DFT results

Crystal & Space group & System & Theory & Remark & Surface energy σ [J/m²] \\
\hline
chalcopyrite CdGeAs2 & I-42d & (102) surface & r2SCAN+rVV10 & - & 0.72 \\
Sn4(C2O4)(PO4)2 & P21/c & (10-2) surface & r²SCAN & - & 0.31 \\
Y2GeO5 & C2/c & (20-1) surface & r²SCAN & - & 1.03 \\
α-LiFeO2-type lithium indium oxide & - & (101) surface plane & r²SCAN & - & 0.94 \\
Nb3 Ni1 & #223 & (310) surface plane, no spin & r²SCAN & - & 2.61 \\
chalcopyrite beryllium silicon nitride & - & (110) surface plane & r²SCAN & - & 2.71 \\
Nb8 Ni1 & #139 & (100) surface plane, 14.3 Å film & HISS & doubtful: it includes the strain energy of another functional's geometry & 2.78 \\
nickel aluminate & #74 & (001) surface plane & r2SCAN+U & - & 1.71 \\
Ga4 Pt2 Y3 & #12 & (110) surface plane, 7.9 Å film & r²SCAN & - & 1.33 \\
Ir1 Na1 Se2 & #164 & (0001) surface plane & r2SCAN+rVV10 & - & 0.71 \\
Bi1 Pd2 Sb1 & #187 & (21-30) surface plane & r2SCAN+rVV10 & - & 1.00 \\
Cd1 Rb2 S4 Sn1 & #121 & (100) surface plane & r²SCAN & - & 0.25 \\
perovskite strontium hafnium sulfide & #62 & (100) surface plane, 10.6 Å film & HSE & - & 0.61 \\
Al1 C2 Pa1 & #156 & (20-21) surface plane & r²SCAN & - & 1.19 \\
Au3 Ni1 Pd2 Sn6 & #12 & (100) surface plane, 10.8 Å film & MACE-MPA-0 (machine-learned potential) & - & 0.64 \\
C1 N3 Sc8 & #166 & (0001) surface plane & r2SCAN+rVV10 & - & 1.58 \\